Computed values

1. non-crystalline Al₀.₇₈Mg₀.₂₂O₁.₃₉: r²SCAN+rVV10 (remark: a learned potential made the glass) vibrational contribution to the entropy at 300 K 1.66 k_B per atom, zero-point energy 88.1 meV per atom
2. non-crystalline Se₀.₅₂Si₀.₄Te₀.₀₈: r²SCAN+rVV10 (remark: a learned potential made the glass) vibrational contribution to the entropy at 300 K 4.05 k_B per atom, zero-point energy 40.6 meV per atom
3. non-crystalline hafnium aluminum oxynitride (Hf₀.₅₁Al₀.₄₉O₁.₄₁₁N₀.₂₃): r²SCAN+rVV10 (remark: a learned potential made the glass) vibrational contribution to the entropy at 300 K 2.03 k_B per atom, zero-point energy 78.3 meV per atom
4. non-crystalline Te₀.₆₂Ge₀.₂₃In₀.₁₅: r²SCAN+rVV10 (remark: a learned potential made the glass) vibrational contribution to the entropy at 300 K 5.71 k_B per atom, zero-point energy 19.6 meV per atom